First-principles data

## Sr2CrNbO6 (C2/m)
r²SCAN+rVV10 results
remark: not the ground state
mean electron effective mass: 0.62 electron masses

## orthorhombic Pd3Na2O4 (Immm), (013) slab, outermost layer NaO, subsurface Pd, from the bulk band edges
r2SCAN results
surface electron affinity: 3.26 eV

## hexagonal Gd2OSeF2 (P63/m)
r2SCAN results
elastic constant (C11): 149 GPa
elastic constant (C12): 56.4 GPa
elastic constant (C13): 60.0 GPa
elastic constant (C33): 197 GPa
elastic constant (C44): 51.3 GPa

## monoclinic TcMnO4Cl (C2/m)
r²SCAN+U shifted to the HSE06 gap results
refractive index at long wavelengths: 2.04
electronic permittivity: 4.16
refractive index at 589 nm: 2.19
birefringence at long wavelengths: 0.025
birefringence at 589 nm: 0.065
onset of direct absorption at 1 per μm: 2.42 eV

## tetragonal NbCu6O8 (I422)
r2SCAN results
largest atomic moment: 0.45 μB
magnetisation: 0.00 T
size of the spin polarisation at Fermi level: 0.00 %
lead of parallel spins over the best other order: -40 meV per magnetic atom

## orthorhombic Au2CaGeSe4 (I222)
r²SCAN+rVV10 results
energy above hull: 68 meV/atom
cohesive energy: 3.74 eV/atom
density: 6.63 g/cm³
formation energy with spin-orbit coupling: -0.638 eV/atom

## rhombohedral KSbTe2 (R-3m)
r2SCAN results
formation energy: -0.62 eV per atom

## chalcopyrite InCuSe2 (I-42d), Se_i defect, optimal growth conditions for forming the defect
r²SCAN with HSE06 band edges results
formation energy with Fermi level in mid gap: 1.88 eV

## trigonal NpThMgO6 (P-31c)
r²SCAN+U results
quadrupole coupling size (Th): 957 MHz
highest NQR line (Th): 287 MHz
field gradient Vzz (O): 2.48 ×10²¹ V/m²
field gradient's asymmetry (O): 0.66
quadrupole coupling size (O): 1.54 MHz
highest NQR line (O): 0.430 MHz

## Pm-3m YZn(110) on Pnma SrCO3(101)
r²SCAN+rVV10 results
shortest distance across: 2.44 Å
interface dipole: 2.04 eV

## rhombohedral HgK2Cs2As2 (R-3m)
r²SCAN+rVV10 results
mean electron effective mass: 0.32 electron masses

## Ti3AuAl2 (Cmmm), (131) surface, ending in Ti3AuAl2 over Ti3AuAl2
r2SCAN results
outer atoms move out from slab middle (Ti): -0.05 Å
outer atoms move out from slab middle (Al): 0.05 Å
outer atoms move out from slab middle (Au): -0.08 Å

## monoclinic HfO2 (P21/c), (V_O–Si_Hf) defect complex
HSE06 results
remark: some electrons of Si_Hf–v_O(-4) may be the host's own; some electrons of Si_Hf(-2) may be the host's own
binding energy (positive if they attract) (Fermi level at the conduction band's bottom): 1.30 eV

## monoclinic AcY2K3Se6 (C2/m)
r²SCAN+rVV10 results
volume: 30.4 Å³ per atom

## ε-Fe2O3, T/K = 600
r²SCAN+U results
lattice thermal conductivity (a): 2.8 W/(m K)
lattice thermal conductivity (b): 2.2 W/(m K)
lattice thermal conductivity (c): 1.9 W/(m K)

## monoclinic La6AsP3S2 (C2/m)
r²SCAN+rVV10 results
unscreened plasma energy of free electrons: 3.71 eV
least unscreened plasma energy over polarisations: 3.65 eV
lowest plasmon: 1.25 eV
width of clear window above plasmon: 0.36 eV
sunlight absorbed by an opaque piece: 64 %
daylight through a 10 nm film: 57 %

## monoclinic IrYO5 (C2/c)
r2SCAN results
remark: has imaginary modes; may be too low, without LO-TO splitting
highest phonon frequency: 853 cm-1

## AlSiSe3 (P-31m), N on Se's site
r²SCAN+rVV10 with HSE06 band edges results
emission width at 300 K (electron capture at charge 0): 0.36 eV

## hexagonal CoIrNb (P63/mmc)
PET-OMAD-S (machine-learned potential) results
lowest optical phonon at the zone centre (negative if imaginary): 110.4 cm⁻¹

## BaSrPdAg (Amm2)
r2SCAN results
remark: metallic, and in good metals electrons carry most of the heat
electronic thermal conductivity by Wiedemann Franz at 300 K: 39 W/(m K)
bulk over shear modulus: 2.03
longitudinal sound speed: 3.01 km/s
transverse sound speed: 1.64 km/s
mean sound speed: 1.83 km/s
Debye temperature: 173 K
minimum lattice thermal conductivity: 0.35 W/(m K)

## ZrCuSiAs-type ZnLaAsO (P4/nmm)
PBEsol results
formation energy: -1.90 eV per atom

## tetragonal NiCo2Ta (I-4m2)
HISS results
remark: doubtful
volume: 12.7 Å³ per atom

## tetragonal Ca5Ba4 (I4/mmm), Sr_Ba defect, on 1 of 12 sublattice sites
HSE12 results
density of states within about 0.4 eV of the Fermi level: 1.075 states/eV per atom

## tetragonal Hf2YN3 (I4/mmm)
r²SCAN+SOC results
density of states within about 0.2 eV of the Fermi level: 0.233 states/eV per atom

## monoclinic SnZnCu2Se3Te (Cm), -2.4% (001) biaxial strain
PBEsol results
remark: without LO-TO splitting
highest zone-center phonon frequency: 226 cm⁻¹

## monoclinic Pu2BrCl5 (Pm)
r²SCAN+U results
magnetisation: 0.55 T

## tetragonal Co2DyGe2 (I4/mmm)
r2SCAN results
remark: 4f moments left out
log moment slope with log volume: 3.70
hydrostatic bulk modulus: 124 GPa

## Ir3Mg/amorphous HfO2 gate stack
r2SCAN results
remark: a learned potential made the glass
work function of the parted electrode: 3.548 eV
unrelaxed work of separation: 2.985 J/m²

## monoclinic ZnNaKS2 (C2/c)
r²SCAN+rVV10 results
quadrupole coupling size (Na): 1.83 MHz
highest NQR line (Na): 0.956 MHz
field gradient Vzz (Zn): -3.11 ×10²¹ V/m²
field gradient's asymmetry (Zn): 0.13
quadrupole coupling size (Zn): 9.19 MHz
highest NQR line (Zn): 2.75 MHz

## tetragonal In2Ir3Nb (P4/mmm)
r2SCAN results
field gradient Vzz (Nb): 1.09 ×10²¹ V/m²
field gradient's asymmetry (Nb): 0.00
quadrupole coupling size (Nb): 8.44 MHz
highest NQR line (Nb): 1.41 MHz
field gradient Vzz (In): -4.22 ×10²¹ V/m²
field gradient's asymmetry (In): 0.00

## tetragonal ZnIr4Ta3 (P4/mmm)
r2SCAN results
formation energy: -0.58 eV per atom

## hexagonal GaRuHf (P-62m)
r2SCAN results
states at Fermi level with spin-orbit coupling: 0.66 per eV per atom